Formula  Symmetry  Case  Functional  Remark  Result
Ca1 Ir1 Sc1  P4/nmm  -  DFT (r2SCAN)  -  Im ε_inter at ħω = 3 eV 12; Im ε_inter at ħω = 5 eV 9.3
C20H16N4O16Pr2  P-1  -  r²SCAN+rVV10  -  electron effective mass along an axis tilted 10 degrees from [1−11] 4.6 m_0; effective mass of electrons (19° from the normal to the a–c plane) 7.0 m_0; m_e* at 25° from a 18 m_0
Fe1 Nb2 V3  R-3m  -  DFT (r2SCAN)  metallic, and in good metals electrons carry most of the heat  bulk modulus divided by modulus of rigidity 2.47; longitudinal speed of sound 6.29 km s⁻¹; transverse acoustic velocity 3.22 km s⁻¹; Debye-averaged speed of sound 3.61 km s⁻¹; Debye temperature T_D 440 K; lower limit of lattice thermal conductivity 1.2 W/m·K
Al4 B1 In1 P6  P3m1  -  GFN1-xTB (tight binding)  -  lowest zone-center optical phonon frequency (negative if imaginary) 35.03 1/cm
L12 LaPd3  Pm-3m  -  DFT (r2SCAN)  -  bulk modulus B 119 GPa
O21 P6 Ta2 Zn1  P21/c  Ta–Zn antisite pair, charge: 0  DFT (r2SCAN)  -  close anti-site pair energy 1.50 eV
C8H4CuN2O4  Pnma  -  r²SCAN+rVV10  -  hole eff. mass (a direction) 2.2 m_0
Ti3InN (110) (Pm-3m)/Bi2Ru2O7 (110) (Fd-3m) interface  -  -  r²SCAN+rVV10  -  work of separation 5.48 J/m^2; shortest distance across the interface 1.84 Å
Sc2Te3 (001) (Fddd) deposited on IrP3 (110) (Im-3)  -  -  r²SCAN+rVV10 with HSE06 band edges  -  band offset VBM(Sc2Te3) − VBM(IrP3) -0.11 eV; band offset CBM(Sc2Te3) − CBM(IrP3) -0.47 eV
Mn1 Np1 O4  Cmmm  -  hybrid DFT (HSE06)  -  highest Mn on-site moment magnitude within atom-centered spheres 4.06 μB; highest Np on-site moment magnitude within atom-centered spheres 1.20 μB
Bi2 Cd1 S4  C2/m  -  PBE0  -  computed electronic band gap 2.82 eV
Hf1 Hg1 La1 Sb3  P21/m  -  MACE-MPA-0 (machine-learned potential)  -  E_form -0.56 eV per atom
Ca1 Pd2 Zn9  I41/amd  -  DFT (r2SCAN)  -  L* value 88; CIELAB a* 0.00; CIELAB yellow-blue coordinate b* 11; C* (CIELAB color) 11
Ag1 Cu2 Ni3 O6  C2/m  -  SevenNet-l3i5 (machine-learned potential)  -  frequency of the highest optical mode at Γ in the computed cell 450.6 1/cm
Cs1 In7 S9  Pmmn  evaluated at temperature T = 300 K  r²SCAN+rVV10  -  ω at 50% κ_ph accumulation (100 nm grains) 49 1/cm; ω at 90% κ_ph accumulation (100 nm grains) 133 1/cm
K4ThSe4  C2/m  -  hybrid DFT (HSE06)  -  computed electronic band gap 2.71 eV